Computed values

Formula; Space group; Case; Theory; Volume that one added O atom takes up [Å³]; Change of the cell's net moment with one O atom added [μB]
HfTiPd6 intermetallic; No. 194; interstitial O (O_i); MS2; 10.4; 0.00